compound	space group	system	functional	remark	number of unpaired electrons in the +1 charge state	number of unpaired electrons in the 0 charge state
tetragonal strontium tungsten oxide	P4/nbm, tetragonal	F_O	r²SCAN with HSE06 band edges	further charges may be stable	0.00	1